Simulation summary

formula & symmetry & method & calculated band gap (including any spin-orbit correction) minus the self-trapped hole level depth [eV] \\
\hline
monoclinic Zn$_{8}$MgGeF$_{20}$ & #12 & derived from HSE06, and from the study of self-trapping (r2SCAN, with the carrier's self-interaction removed), with any spin-orbit correction & 1.33 \\
orthorhombic AlGaZnO$_{4}$ & #74 & derived from HSE06, and from the study of self-trapping (r2SCAN, with the carrier's self-interaction removed), with any spin-orbit correction & 3.82 \\
CsKIn2F6 & P21/m & derived from HSE06, and from the study of self-trapping (r2SCAN+rVV10, with the carrier's self-interaction removed), with any spin-orbit correction & 1.20 \\